Mn₂NiO₆ (P-31m); r²SCAN+U+rVV10 shifted to the HSE06 gap; direct absorption edge (α = 1 μm⁻¹): 2.88 eV; calculated onset–gap separation (E_onset − E_gap): 0.20 eV; direct absorption edge (α = 10 μm⁻¹): 3.06 eV; direct absorption coefficient at 589 nm: 0.00 per μm; ideal solar conversion efficiency of a 0.5 micron thick PV cell without phonon-assisted absorption: 5.5 %
Ti–Ta–B metallic glass (49 at.% Ti, 20 at.% Ta and 31 at.% B); r2SCAN meta-GGA (remark: a learned potential made the glass; this method failed its lab check); total thermal conductivity at 300 K: 4.23 W/m·K; κ_el(300 K): 3.69 W/m·K; κ_L(300 K): 0.54 W/m·K
NaZrSe2 (I41/amd); r2SCAN meta-GGA; ρ: 5.21 g cm⁻³; ΔE vs. competing phases: 122 meV/atom; cohesive energy per atom: 4.38 eV atom⁻¹; DOS at the Fermi level: 0.46 per eV per atom
Te₄Ti₅ (I4/m); HSE06 hybrid DFT; calculated band gap: 0.08 eV
PuGa2 (P6/mmm); DFT (PBEsol) (remark: doubtful: the average over energy may be far from the value at the Fermi level itself, and can even change the other way); DOS near E_F (about ±0.2 eV): 2.034 states/eV per atom
AgAl₄Cu₂ (I4/mmm), on the lattice of RhCu2Al4; r2SCAN meta-GGA; DOS near E_F (about ±0.2 eV): 0.247 states/eV per atom
CuGdO₃ (Pnma); r2SCAN meta-GGA; elastic constant C11: 137 GPa; elastic constant C12: 135 GPa; elastic constant C13: 76.5 GPa; elastic constant C22: 314 GPa; elastic constant C23: 115 GPa; elastic constant C33: 209 GPa
GeMg₃N (Pm-3m); AM05; calculated band gap: 0.00 eV
Nb₆RhW (I4/mmm), (100) surface, 6.8 Å film; HSE06 hybrid DFT; calculated band gap: 0.00 eV
ilmenite-type O₃SnZn (R-3), at 600 K; r2SCAN meta-GGA; median mean free path of heat-carrying phonons: 18 nm; median velocity of the phonons responsible for heat conduction: 3.2 km/s; median lifetime of heat-carrying phonons: 4.6 ps
Sc6NiBi2 (P-62m); r2SCAN meta-GGA; ε_1 at 633 nm: 4.9; Im(ε) at 633 nm: 12
Sn3S5Se (P31m), sheet, 2 layers; HSE06+D3 (remark: doubtful); surface EA: 4.84 eV
Au₂Fr₂Tl (C2/c); r2SCAN meta-GGA; DOS at E_F with SOC: 0.30 per eV per atom
Ag2Ga2Te3Se (C2), Tb on Ag's site; HSE06 hybrid DFT (remark: further charges may be stable; 4f levels left out); (2+/0) thermodynamic transition level above the valence band edge: 1.02 eV; (2+/0) thermodynamic transition level below the conduction band edge: 0.23 eV
Y3RuZn2 (P4/mmm); r2SCAN meta-GGA; ε_1 at 633 nm: 3.7; Im(ε) at 633 nm: 20
Cd₂Ce (P6/mmm); r2SCAN meta-GGA; DOS at the Fermi level: 0.62 per eV per atom
CaCu₂O₃ (Cmmm); r2SCAN meta-GGA; percent change in lattice parameter a per 1% change in volume: 0.18; Δb/b (%) per 1% ΔV/V: 0.13; axial strain ε_c (%) at a volume strain of 1%: 0.69
CaI₂ (P-3m1); r²SCAN+rVV10; I quadrupolar coupling magnitude: 31.0 MHz; highest pure quadrupole resonance frequency of iodine: 9.31 MHz
MnRh2O4 (Fd-3m); r²SCAN+U; Néel point: 36 K; mean-field estimate of the ordering temperature: 46 K; Weiss temperature: -32 K; spin wave (SW) bandwidth W_SW: 4.9 meV; maximum spin wave speed c_max: 1.9 km/s; vs experimental value: Néel temperature = 15 K, Curie-Weiss temperature = -25 K (spinel)
KO₈RhS₂ (C2/m); r2SCAN meta-GGA; energy above hull (E_hull): 0.0 meV/atom; cohesive energy per atom: 4.40 eV atom⁻¹; ρ: 3.43 g cm⁻³
NiVTe (P-3m1); r²SCAN + spin-orbit coupling; vanadium orbital moment m_orb for S ∥ c: -0.005 μ_B
crystalline TaVC₂ gate on amorphous HfO₂; r2SCAN meta-GGA (remark: a learned potential made the glass; this method failed its lab check); gate electrode EWF: 4.306 eV
alpha-Cl₃Tc, Ru_{Tc} center, 1 in 6; r²SCAN+rVV10 (remark: doubtful: the cells may be in different spin or electronic states, so their differences needn't come from the stated change); largest local magnetic moment (spin contribution): 0.991 μ_B
Sc2ZnGa8 (P4/mmm); r2SCAN meta-GGA; color coordinate L*: 87; colour parameter a*: 0.00; b*: 0.00; C*_ab: 0.00